{"compound": "Na₃SrEu₂BiSb₂", "space_group": "Amm2, No. 38", "method": "r2SCAN+rVV10", "mean Bader charge (Na) [e]": 0.77, "mean Bader charge (Sr) [e]": 1.37, "mean Bader charge (Eu) [e]": 1.26, "mean Bader charge (Bi) [e]": -2.08, "mean Bader charge (Sb) [e]": -2.05}
{"compound": "C6H14CuN8O10", "space_group": "P-1", "method": "r2SCAN+rVV10", "mean Bader charge (Cu) [e]": 1.22, "mean Bader charge (C) [e]": 1.31, "mean Bader charge (O) [e]": -0.83, "mean Bader charge (N) [e]": -0.76, "mean Bader charge (H) [e]": 0.39}
{"compound": "Sr₂PdAuGa₄", "space_group": "Amm2, No. 38", "method": "r²SCAN", "mean Bader charge (Sr) [e]": 1.37, "mean Bader charge (Pd) [e]": -1.07, "mean Bader charge (Au) [e]": -1.30, "mean Bader charge (Ga) [e]": -0.09}
{"compound": "V₂IrB₂", "space_group": "Pnnm, No. 58", "method": "r²SCAN", "mean Bader charge (V) [e]": 1.22, "mean Bader charge (Ir) [e]": -1.02, "mean Bader charge (B) [e]": -0.72}
{"compound": "C₁₀H₆F₃LiN₆", "space_group": "P1̄, No. 2", "method": "r2SCAN+rVV10", "mean Bader charge (Li) [e]": 0.90, "mean Bader charge (C) [e]": 0.83, "mean Bader charge (N) [e]": -1.31, "mean Bader charge (H) [e]": 0.11, "mean Bader charge (F) [e]": -0.68}
{"compound": "Mg₄InGa₅", "space_group": "P4/mmm, No. 123", "method": "r²SCAN", "mean Bader charge (Mg) [e]": 1.52, "mean Bader charge (In) [e]": 0.13, "mean Bader charge (Ga) [e]": -1.24}
{"compound": "TaV₅C₆", "space_group": "C2/m, No. 12", "method": "r²SCAN", "mean Bader charge (Ta) [e]": 2.07, "mean Bader charge (V) [e]": 1.61, "mean Bader charge (C) [e]": -1.68}
{"compound": "MgZr₅Al₃", "space_group": "P6₃/mcm, No. 193", "method": "r²SCAN", "mean Bader charge (Zr) [e]": 0.69, "mean Bader charge (Al) [e]": -1.54}